[DFT (r2SCAN)] CaCu2GaAl (No. 44): density of states at the Fermi level = 0.45 per eV per atom
[r²SCAN+U] m = 4 monophosphate tungsten bronze W2O4(PO4): density of states at the Fermi level = 0.066 per eV per atom
[DFT (r2SCAN)] Sr3Pd3Ga (No. 12): density of states at the Fermi level = 0.42 per eV per atom
[DFT (r2SCAN)] Mg4Rh3Cu (No. 139): density of states at the Fermi level = 0.31 per eV per atom
[r²SCAN+rVV10] Sr7Bi3N2 (No. 65): density of states at the Fermi level = 0.50 per eV per atom
[DFT (r2SCAN)] Na3Mn2CrSe6 (C2/m): density of states at the Fermi level = 0.32 per eV per atom
[r²SCAN+rVV10] NaCl-type ScBi: density of states at the Fermi level = 0.16 per eV per atom
[DFT (r2SCAN)] La2Ni5Zn5 (No. 47): density of states at the Fermi level = 0.58 per eV per atom